DFT results

Nd2Fe2O3Se2 in I4/mmm, T/K = 300 / r2SCAN meta-GGA / frequency below which heat is carried (50%): 85 cm-1 / frequency below which heat is carried (90%): 393 cm-1
BaZrN2 in P4/nmm, T/K = 300 / r2SCAN meta-GGA / frequency below which heat is carried (50%): 84 cm-1 / frequency below which heat is carried (90%): 444 cm-1
MnGaMoO6 in P42nm, T/K = 600 / r2SCAN+U / frequency below which heat is carried (50%): 92 cm-1 / frequency below which heat is carried (90%): 242 cm-1
KCuGaF6 in P21/c, T/K = 300 / r2SCAN meta-GGA / frequency below which heat is carried (50%): 52 cm-1 / frequency below which heat is carried (90%): 422 cm-1